Calculated properties

At the r2SCAN+rVV10 level, AuIrF6 (space group P-1) shows a hole effective mass parallel to the layers of 2.7 m₀, a valence band DOS mass of 8.9 m₀, a hole effective density of states (Nv) at room temperature of 6.7e+20 cm⁻³, an energy separation to the next valence band of the same spin of 0.22 eV and a depth of the opposite-spin valence-band top below the VBM of 0.01 eV.

According to r2SCAN+U+rVV10, NaCrBr4 (space group C2/m) has a hole effective mass parallel to the layers of 1.3 m₀, a valence band DOS mass of 2.8 m₀, a hole effective density of states (Nv) at room temperature of 1.2e+20 cm⁻³, an energy separation to the next valence band of the same spin of 0.13 eV and a depth of the opposite-spin valence-band top below the VBM of 0.18 eV.